Simulation summary

| formula | space group | functional | result |
|---|---|---|---|
| monoclinic V₃SBr₆Cl | Cm | r²SCAN+U+rVV10 | m*_e (∥ layers) 14 m_e; electron DOS effective mass 9.1 m_e; effective conduction band density of states (300 K) 6.8e+20 cm^-3; E(next same-spin CB) − E(lowest CB) 0.01 eV; separation between the spin-up and spin-down conduction band minima 1.05 eV; hole effective mass 6.1 m_e |
| monoclinic Sn₃S₄ | C2/m | r²SCAN+rVV10 | m*_e (∥ layers) 0.37 m_e; electron DOS effective mass 0.38 m_e; effective conduction band density of states (300 K) 5.9e+18 cm^-3; energy offset of the second conduction band from the first 1.81 eV; hole effective mass 0.35 m_e; m_h* (∥ layers) 0.75 m_e |
| triclinic TlVI₄ | P1̄ | r²SCAN+U+rVV10 | m*_e (∥ layers) 0.85 m_e; electron DOS effective mass 2.9 m_e; effective conduction band density of states (300 K) 1.2e+20 cm^-3; E(next same-spin CB) − E(lowest CB) 1.10 eV; separation between the spin-up and spin-down conduction band minima 1.70 eV; hole effective mass 0.74 m_e |
| HgV2Cl4 | C2/m | r²SCAN+U+rVV10 | m*_e (∥ layers) 3.9 m_e; electron DOS effective mass 8.4 m_e; effective conduction band density of states (300 K) 6.1e+20 cm^-3; E(next same-spin CB) − E(lowest CB) 0.01 eV; hole effective mass 0.82 m_e; m_h* (∥ layers) 0.55 m_e |